Computed values

[rVV10] In2GaAl2As5 (space group R3m) (remark: doubtful: it includes the strain energy of another functional's geometry): ΔHf = -0.3 eV per atom
[r²SCAN] MnNiPt₆ (space group P4/mmm): DOS at EF with SOC = 0.95 per eV per atom, cohesive energy with SOC = 5.11 eV per atom
[r²SCAN] CaMgGe (space group P6̄2m), +0.8% axial strain in the [0001] direction: average strain perpendicular to the loading direction = -0.144 %
[r2SCAN with spin–orbit coupling] Cu₂CdGeTeS₃ (space group Cm), p-type transport (remark: The undoped crystal's own electrons and holes change the coefficient by 10 μV/K or more up to 10¹⁸ per cm³ at 600 K and up to 10¹⁹ at 900 K, and the second set's often at heavier doping and lower temperature too. Those values, of which some even have their sign reversed, hang on the gap, and on giving electrons and holes the same relaxation time. r2SCAN usually makes a gap too narrow. HSE06 gives these bands a gap of 1.17 eV): thermopower S with 1e+18 carriers/cm³ at 300 K = 533 μV K⁻¹, thermopower S with 1e+19 carriers/cm³ at 300 K = 342 μV K⁻¹, thermopower S with 1e+20 carriers/cm³ at 300 K = 185 μV K⁻¹, thermopower S with 1e+21 carriers/cm³ at 300 K = 75 μV K⁻¹
[GFN1-xTB (tight binding)] CSi₉ (space group I4̄): elastic-constant Debye temperature TD = 604.8 K
[r2SCAN+U] MnV(P₂O₇)₂ (space group P1): Λ50 (r2SCAN+U phonon BTE, 300 K) = 14.7 nm, 4-phonon to total scattering rate ratio τ_4ph⁻¹/τ_tot⁻¹ for heat-carrying modes (phonon BTE, r2SCAN+U, 300 K) = 21.4 %
[HSE06] Na₂CdMnCl₆ (space group R3): calculated band gap Eg = 4.2 eV
[r²SCAN] Ti₂Ir₂SnS (space group I4̄2d): mean atomic volume = 18 Å³/atom
[r2SCAN+U+rVV10] HfTiI₆ (space group C2/m): first-neighbor distance r(Hf–I) = 2.84 Å, first-neighbor distance r(Ti–I) = 2.88 Å
[r²SCAN] Ta₃InC (space group Cmcm): shear modulus G = 76.1 GPa, Young's modulus E = 202 GPa, Poisson's ratio = 0.33, ρ_calc = 13.9 g/cc, inverse volume compressibility = 191 GPa, elastic anisotropy index Aᵁ = 0.63
[HISS] Ta3WC3 (space group R3m), neutral Ta vacancy (site 2 of 3), 28-atom cell: electronic DOS in a window of about ±0.4 eV centered on the Fermi energy = 0.259 states/eV per atom
[r²SCAN] Ti₅Si₂As₂ (space group Cmce): plasma frequency = 1.84 eV, rms band velocity at the Fermi level = 2.43 ×10⁵ m/s, product of resistivity and mean free path = 37.9 ×10⁻¹⁶ Ω m², minimum unscreened plasma frequency = 1.53 eV, ωp,max = 2.02 eV, resistivity–mean free path product along the best axis = 33.0 ×10⁻¹⁶ Ω m²
[r2SCAN+rVV10] Ba₂BiUS₆ (space group C2/m): magnetic moment per atom = 0.0 μB per atom
[r²SCAN] Sn6GePb5 (space group P3m1): mean atomic volume = 37 Å³/atom
[r2SCAN with HSE06 band edges] Zn2SiO4 (space group I-42d), interstitial O (remark: further charges may be stable): ZPL for capture of a valence-band hole (initial charge state -2) = 3.10 eV, Franck-Condon shift dFC for capture of a hole by a center of charge -2 = 0.85 eV, mean phonon energy of the q → q + 1 hole-capture transition with q = -2 = 55 meV, lower-bound Huang-Rhys factor for capture of a hole by the defect with charge -2 = 15.5, classical barrier height Eb for nonradiative h⁺ capture at q = -2 = 1.49 eV, PL peak position for radiative hole capture by the -2 charge state = 2.25 eV
[r²SCAN] CaGaGe (space group P6₃/mmc): bulk resistivity times mean free path along the axis where the product is largest = 64.4 ×10⁻¹⁶ Ω m²
[r2SCAN+rVV10 with HSE06 band edges] WTeS/PtSeS bilayer (remark: this method failed a lab check: barrier for holes): VBM of PtSeS relative to WTeS = -0.675 eV
[r2SCAN+rVV10] BAsO3 (space group P-1): cv at 298 K = 0.580 J/g·K
[r2SCAN+rVV10] C₅H₄O₂N₂ (space group P2₁/m): electron effective mass m* = 3.50 mₑ
[r2SCAN+rVV10] Rb₂MnTe₂ (space group Ibam), at T = 300 K: ω at 50% κph accumulation = 25 cm-1, ω at 90% κph accumulation = 68 cm-1
[PBEsol] RbSb₂(110) (space group C2/m), film thickness 15.9 Å: calculated band gap Eg = 0.0 eV
[r²SCAN] LaGaOSe2 (space group Aem2): lowest zone-center optical phonon frequency (negative if imaginary) = -117.3 cm-1
[r²SCAN] HfTi₃As₂ (space group I4mm): calculated band gap Eg = 0.0 eV
[r²SCAN] NaCu₂O₂ (space group Pnma): elastic modulus c11 = 143 GPa, elastic modulus c12 = 55.1 GPa, elastic modulus c13 = 47.4 GPa, elastic modulus c22 = 216 GPa, elastic modulus c23 = 36.0 GPa, elastic modulus c33 = 81.2 GPa
[HSE06 with spin–orbit coupling] BiAsSe₃ (space group P2₁/m), CB electrons: maximum power factor per unit relaxation time (PF/τ) for Seebeck magnitudes ≥ 100 μV/K at 300 K = 5.6 ×10¹⁰ W/(m K² s)
[r2SCAN+rVV10] Ga₂Te₃ (space group Imm2), at T = 300 K: median free path of the heat carriers = 27 nm, median group speed of heat-conducting phonon modes = 1.5 km/s, τ_median of heat-conducting phonons = 18 ps
[PBEsol] Ni₈Li₃Cu (space group P3̄m1): second-order elastic constant C13 = 57.96 GPa, second-order elastic constant C33 = 259.2 GPa, second-order elastic constant C44 = 43.32 GPa, Γ-point frequency of the computational cell's topmost phonon branch = 573.3 cm-1, highest spin magnetic moment among all atomic sites = 0.426 μB, energy of mixing ΔE_mix (reference states: Ni₂Cu and Ni₂Li, both in space group P3̄m1) = -18.53 meV per atom
[r²SCAN] YZrGa₃ (space group Cmcm): bulk resistivity times mean free path along the axis where the product is largest = 64.1 ×10⁻¹⁶ Ω m²
[r2SCAN with HSE06 band edges] BaSn₂O₃ (space group C2/c), antimony-on-tin substitution (Sb_Sn) (remark: further charges may be stable): trap level Et − Ev (0/+) = 1.20 eV, trap depth Ec − Et (0/+) = 0.53 eV
[r²SCAN] Ba₂AgAu₃As₄ (space group P4̄m2): DOS at EF with SOC = 0.41 per eV per atom
[r2SCAN with spin–orbit coupling] Cu₂CdSiS₄ (space group Pmn2₁), CB electrons: maximum PF/τ at 300 K = 1.9 ×10¹⁰ W/(m K² s), maximum PF/τ at 600 K = 5.3 ×10¹⁰ W/(m K² s), maximum PF/τ at 900 K = 13 ×10¹⁰ W/(m K² s)
[r²SCAN] La₂Rh₂Ir₃B₄ (space group Fmmm): ε″ (interband, 0.5 eV) = 23, ε″ (interband, 0.75 eV) = 21, ε″ (interband, 1 eV) = 26, ε″ (interband, 1.25 eV) = 29, ε″ (interband, 1.5 eV) = 20, ε″ (interband, 2 eV) = 21